Within r²SCAN + SOC, intermetallic Hf$_4$CoNi [I422, #97] is found to have a magnetocrystalline anisotropy coefficient of -1.77 MJ/m³, a magneto-crystalline anisotropy energy E$_{MCA}$ of -1.2 meV per magnetic atom and a net spin magnetization of 0.12 T. Ca2MnWO6 [R3] was studied in r²SCAN + SOC, where its magnetocrystalline anisotropy coefficient equals 0.023 MJ/m³ and its magneto-crystalline anisotropy energy E$_{MCA}$ equals 0.018 meV per magnetic atom. Within r²SCAN + SOC, RbMnSnBr$_5$ (rubidium manganese tin bromide) [C2/c, #15] is found to have a magnetocrystalline anisotropy coefficient of 0.021 MJ/m³ and a magneto-crystalline anisotropy energy E$_{MCA}$ of 0.038 meV per magnetic atom. LiVHP$_2$O$_7$ [P$\bar{1}$, #2] was studied in r²SCAN + SOC, where its magnetocrystalline anisotropy coefficient equals 0.015 MJ/m³ and its magneto-crystalline anisotropy energy E$_{MCA}$ equals 0.012 meV per magnetic atom. Zn$_3$MnSe$_4$ (zinc manganese selenide) [P$\bar{4}$3m, #215] was studied in r²SCAN + SOC, where its magnetocrystalline anisotropy coefficient equals 0.026 MJ/m³ and its magneto-crystalline anisotropy energy E$_{MCA}$ equals 0.031 meV per magnetic atom. Rh2Pd3Pt2 [P-1] was studied in r²SCAN + SOC, where its magnetocrystalline anisotropy coefficient equals 1.94 MJ/m³, its magneto-crystalline anisotropy energy E$_{MCA}$ equals 0.63 meV per magnetic atom, its μ₀H_K equals 9.7 T, its magnetic hardness parameter κ equals 3.11, its upper bound on (BH)_max equals 50 kJ/m³ and its net spin magnetization equals 0.50 T. Within r²SCAN + SOC, Ca$_2$Mn$_2$O$_7$ (calcium manganese oxide) [P$\bar{1}$, #2] is found to have a magnetocrystalline anisotropy coefficient of 0.071 MJ/m³ and a magneto-crystalline anisotropy energy E$_{MCA}$ of 0.031 meV per magnetic atom. Within r²SCAN + SOC, Cr2FeB2 [Cmmm] is found to have a magnetocrystalline anisotropy coefficient of 0.24 MJ/m³ and a magneto-crystalline anisotropy energy E$_{MCA}$ of 0.068 meV per magnetic atom. Within r²SCAN + SOC, HfMnZn17 [R3m] is found to have a magnetocrystalline anisotropy coefficient of -0.11 MJ/m³, a magneto-crystalline anisotropy energy E$_{MCA}$ of -0.19 meV per magnetic atom and a net spin magnetization of 0.17 T. MnPtS$_4$ (manganese platinum sulfide) [C2/m, #12] was studied in r²SCAN + SOC, where its magnetocrystalline anisotropy coefficient equals 0.22 MJ/m³ and its magneto-crystalline anisotropy energy E$_{MCA}$ equals 0.15 meV per magnetic atom. Na3CoCr3Se8 [R-3m] was studied in r²SCAN + SOC, where its magnetocrystalline anisotropy coefficient equals -1.47 MJ/m³, its magneto-crystalline anisotropy energy E$_{MCA}$ equals -0.98 meV per magnetic atom and its net spin magnetization equals 0.30 T. Cu$_2$MnAlTe$_4$ (copper manganese aluminum telluride) [I$\bar{4}$2m, #121] was studied in r²SCAN + SOC, where its magnetocrystalline anisotropy coefficient equals 0.20 MJ/m³, its magneto-crystalline anisotropy energy E$_{MCA}$ equals 0.27 meV per magnetic atom, its μ₀H_K equals 2.3 T, its magnetic hardness parameter κ equals 2.31, its upper bound on (BH)_max equals 9 kJ/m³ and its net spin magnetization equals 0.21 T. LiMnO$_2$ (lithium manganese oxide) [Pmmn, #59] was studied in r²SCAN + SOC, where its magnetocrystalline anisotropy coefficient equals 2.75 MJ/m³ and its magneto-crystalline anisotropy energy E$_{MCA}$ equals 0.63 meV per magnetic atom. CrRhAs (chromium rhodium arsenide) [P$\bar{6}$2m, #189] was studied in r²SCAN + SOC, where its magnetocrystalline anisotropy coefficient equals 0.67 MJ/m³ and its magneto-crystalline anisotropy energy E$_{MCA}$ equals 0.19 meV per magnetic atom. intermetallic Mn$_3$Pt [I4/mmm, #139] was studied in r²SCAN + SOC, where its magnetocrystalline anisotropy coefficient equals 6.46 MJ/m³ and its magneto-crystalline anisotropy energy E$_{MCA}$ equals 0.78 meV per magnetic atom. intermetallic Fe$_4$CoGa$_2$ [R$\bar{3}$m, #166] was studied in r²SCAN + SOC, where its magnetocrystalline anisotropy coefficient equals -0.87 MJ/m³, its magneto-crystalline anisotropy energy E$_{MCA}$ equals -0.093 meV per magnetic atom and its net spin magnetization equals 1.57 T. Within r²SCAN + SOC, pyrochlore FeF$_3$ is found to have a magnetocrystalline anisotropy coefficient of 0.096 MJ/m³ and a magneto-crystalline anisotropy energy E$_{MCA}$ of 0.042 meV per magnetic atom. Within r²SCAN + SOC, intermetallic FePt$_6$Cu$_2$ [P4$_2$/mnm, #136] is found to have a magnetocrystalline anisotropy coefficient of -1.20 MJ/m³, a magneto-crystalline anisotropy energy E$_{MCA}$ of -0.96 meV per magnetic atom and a net spin magnetization of 0.43 T. Within r²SCAN + SOC, BaMn(BO$_3$)$_2$ [R$\bar{3}$, #148] is found to have a magnetocrystalline anisotropy coefficient of -0.026 MJ/m³ and a magneto-crystalline anisotropy energy E$_{MCA}$ of -0.019 meV per magnetic atom.